DFT results

compound  symmetry  functional  result
ZnZrO₃  I4/mcm, #140  PBEsol  unit cell volume (20 atoms) 244.5 Å³
LaY2LuO6  P3m1  HSE06  unit cell volume (10 atoms) 140.0 Å³
Na2Cu4S3  C2/m  SevenNet-0 (machine-learned potential)  unit cell volume 600.9 Å³; number of formula units Z 4
MgYAu₂  Fm3̄m, #225  LDA  cell volume V (16 atoms) 310.7 Å³
GaScO₃  R3m, #160  r2SCAN  unit cell volume (hexagonal axes, Z = 3) 174.7 Å³
chalcopyrite MgSiP₂  I4̄2d, #122  SevenNet-0 (machine-learned potential)  unit cell volume 339.2 Å³; number of atoms in the cell 16
Rb2TlZn2F7  I4/mmm  r2SCAN  unit cell volume (Z = 2) 373.4 Å³
NaMn₂SbTe  P1, #1  r2SCAN+rVV10  unit cell volume (10 atoms) 268.6 Å³; volume per atom 26.86 Å³
BaSnF₆  R3̄m, #166  HSE06  volume of the unit cell (hexagonal axes, Z = 3) 370.5 Å³; volume per atom 15.44 Å³
TaNb₂Cu₂Al₇  Cm, #8  PBEsol  volume of the conventional unit cell 366.0 Å³; number of atoms in the cell 24
Hf₂Ru₃Ni₄  C2/m, #12  PBEsol  unit cell volume (Z = 2) 249.5 Å³
PtAuHg₂Ge₂  R3̄m, #166  SevenNet-l3i5 (machine-learned potential)  volume of the unit cell (hexagonal axes, 18 atoms) 410.8 Å³; volume per atom 22.82 Å³
K₂GeSe₃  P1̄, #2  r2SCAN+rVV10  cell volume V (Z = 2) 368.8 Å³
LaRu  Pm3̄m, #221  PBEsol  cell volume (Z = 1) 42.87 Å³
TiAl₅  C2/m, #12  PBEsol  cell volume (12 atoms) 193.1 Å³
Mg₆Pd  I4/mmm, #139  PBE  unit cell volume (Z = 2) 293.7 Å³
Nb₅GeSb₂  I4/mcm, #140  r2SCAN+rVV10  unit-cell volume 578.9 Å³; number of formula units Z 4; volume per atom 18.09 Å³
SrZnAsH  P3m1, #156  PET-OMAD-S (machine-learned potential)  unit cell volume (4 atoms) 71.80 Å³
CsMnAsO4  Pnma  PBE+U  cell volume (Z = 4) 590.0 Å³
NiPd₂ZnAl₂  Pmc2₁, #26  r2SCAN  unit cell volume 159.8 Å³; number of atoms in the cell 12; volume per atom 13.32 Å³
D03 TaW₃  -  EAM (force field)  unit cell volume (Z = 4) 260.4 Å³
RbDySe₂  R3̄m, #166  r2SCAN+rVV10  cell volume V (hexagonal axes) 359.5 Å³; number of formula units Z 3
Zr₄O  P6₃/mmc, #194  r2SCAN  unit-cell volume 383.6 Å³; number of formula units Z 4; volume per atom 19.18 Å³
Mg2Cu2PAs  P-6m2  r2SCAN  cell volume V 97.13 Å³; number of formula units Z 1